Within RPBE, CsRbO2 in #44 is found to have a volume of the conventional unit cell (8 atoms) of 219.7 Å³ and a volume per atom of 27.46 Å³.

Within r2SCAN, Ti5Si2Sb2 in #64 is found to have a cell volume of 629.3 Å³ and a number of atoms in the cell of 36.

Within PBE, γ-TiCu in P4/nmm is found to have a cell volume V of 57.62 Å³ and a number of atoms in the cell of 4.

Within TM, CsLiSe in #129 is found to have a unit cell volume of 168.2 Å³, a number of formula units Z of 2 and a volume per atom of 28.03 Å³.